Q: What does r²SCAN give for Pt in place of Ni at the interface of NiSi2(110) on Si(110) (1.59×10¹⁴ per cm²) (remark: another sort of site lies lower; an idealized interface; this method failed its lab check)?
A: The electron barrier is 0.34 eV and the hole barrier is 0.44 eV.

Q: What does r²SCAN+rVV10 with HSE06 band edges give for a C15 YRh2(110)/monoclinic zirconium trisulfide (001) Schottky contact (remark: this method failed a lab check: a barrier's change between two metals on one substrate)?
A: The electron barrier is 0.28 eV and the hole barrier is 1.69 eV.

Q: What does r²SCAN+rVV10 with HSE06 band edges give for a CsCl-type PrHg(111)/orthorhombic SrCaSi(001) Schottky contact (remark: this method failed a lab check: a barrier's change between two metals on one substrate; 4f levels left out)?
A: The electron barrier is 0.37 eV and the hole barrier is 0.47 eV.

Task: estimate the r²SCAN+rVV10 with HSE06 band edges result for a hexagonal aluminum diboride (0001)/hexagonal aluminum nitride (10-10) Schottky contact (remark: this method failed a lab check: a barrier's change between two metals on one substrate).
Answer: electron barrier 2.40 eV and hole barrier 3.24 eV

Task: estimate the r²SCAN with HSE06 band edges result for the 3C-SiC(100)/Hf2Ga interface (remark: this method failed its lab check).
Answer: electron barrier 0.32 eV and hole barrier 1.91 eV

Task: estimate the r²SCAN+rVV10 with HSE06 band edges result for a L21 Co2MnGe(110)/orthorhombic HfGeTe4(010) Schottky contact (remark: this method failed a lab check: a barrier's change between two metals on one substrate).
Answer: electron barrier 0.78 eV and hole barrier -0.12 eV

Task: estimate the r²SCAN with HSE06 band edges result for the gallium arsenide (100)/niobium interface (remark: this method failed a lab check: a barrier's change between two contacts on one III–V crystal; this method failed a lab check: a barrier's change between two nitrides or other such compounds on Si or Ge).
Answer: electron barrier 0.627 eV and hole barrier 0.598 eV
Experiment gives Nb on GaAs a Schottky barrier for electrons of 0.77 eV (film, 1e+16 carriers per cm³, MOCVD-grown GaAs, metal deposited in UHV, I-V).

Q: What does r²SCAN+rVV10 with HSE06 band edges give for a tetragonal niobium phosphide (001)/cubic gallium phosphide (100) Schottky contact (remark: this method failed a lab check: a barrier's change between two metals on one substrate)?
A: The electron barrier is 1.64 eV and the hole barrier is 0.57 eV.

Task: estimate the r²SCAN with HSE06 band edges result for the H-terminated diamond(100)/Pd3B interface (remark: this method failed its lab check).
Answer: electron barrier 4.88 eV and hole barrier 0.42 eV

Task: estimate the r²SCAN with HSE06 band edges result for Cr3Si on AlGaN2(000-1) (remark: this method failed its lab check).
Answer: electron barrier 1.56 eV and hole barrier 2.63 eV

Task: estimate the r²SCAN with HSE06 band edges result for the gallium nitride (10-10)/yttrium monoselenide interface (remark: this method failed its lab check).
Answer: electron barrier 0.99 eV and hole barrier 2.16 eV

Q: What does r²SCAN+rVV10 with HSE06 band edges give for the zinc oxide (10−10)–zinc(0001) interface?
A: The electron barrier is 0.0291 eV.